Calculated properties

[HSE06 hybrid DFT] trigonal KGeSiH [P3m1]: calculated minimum direct band gap = 1.72 eV
[r²SCAN+rVV10] tetragonal Mo₂Nb₂Sr₃BaO₁₂ [P4̄]: calculated density = 6.15 g/cm³, cohesive energy = 6.36 eV/atom, density of states at the Fermi energy = 0.042 per eV per atom
[r2SCAN meta-GGA] NaTiSbO5 [Cc]: formation energy per atom = -2.20 eV/atom
[GGA-PBEsol] rutile-type ruthenium(IV) oxide: ρ(300 K) = 39.6 μΩ-cm; vs measured: resistivity = 35 μΩ cm
[GGA-PBE] tetragonal tungsten disilicide [I4/mmm], (001) facet, 11.8 Å film: γ_surf = 2.49 J m-2
[r2SCAN meta-GGA] hexagonal yttrium gold carbide (YAuC) [P6₃/mmc]: calculated density = 9.98 g/cm³, density of states at the Fermi energy = 0.28 per eV per atom
[HSE06 hybrid DFT] tetragonal uranyl chloride (UO₂Cl₂) [I4/mmm]: calculated minimum direct band gap = 3.03 eV
[r2SCAN meta-GGA] hcp lanthanum: lattice constant a = 3.829 Å, length of lattice vector c = 5.985 Å, calculated density = 6.072 g/cm³, avg. NN distance r_NN = 3.720 Å, minimum first-shell distance around La = 3.720 Å, longest La bond length in the first coordination shell = 3.829 Å; vs measured: La (hexagonal, P63/mmc): density = 6.19 g/cm³ (298 K)
[r²SCAN+rVV10] RbAgTiTe3 [P21/m]: formation energy per atom = -0.80 eV/atom
[r2SCAN meta-GGA] rhombohedral Y₃CsAs₂S₂ [R3̄m]: calculated density = 4.71 g/cm³, ΔE vs. competing phases = 6 meV atom⁻¹, cohesive energy = 5.06 eV/atom
[GGA-PBE] antiperovskite Ni3CdC [Pm-3m], on the lattice of Ni3CdN: magnetic moment = 0.00 μ_B/atom
[r2SCAN meta-GGA] rhombohedral indium aluminum selenide (InAlSe₃) [R3m]: calculated density = 4.79 g/cm³, ΔE vs. competing phases = 39 meV atom⁻¹, cohesive energy = 3.54 eV/atom